Computed values

r2SCAN gives Cr<sub>2</sub>NiRh (No. 59) a plasma energy ħω_p of 3.23 eV, a Fermi-surface rms average of v<sub>F</sub> of 2.44 ×10⁵ m/s, a ρ·λ of 13.3 ×10⁻¹⁶ Ω m², a minimum plasma frequency of 2.99 eV, an ω<sub>p</sub>,max of 3.59 eV and a ρ × λ (best axis) of 10.8 ×10⁻¹⁶ Ω m².

r2SCAN gives Pd<sub>2</sub>VAl (No. 123) a plasma energy ħω_p of 3.58 eV, a Fermi-surface rms average of v<sub>F</sub> of 3.85 ×10⁵ m/s, a ρ·λ of 16.2 ×10⁻¹⁶ Ω m², a minimum plasma frequency of 3.33 eV, an ω<sub>p</sub>,max of 4.05 eV and a ρ × λ (best axis) of 15.6 ×10⁻¹⁶ Ω m².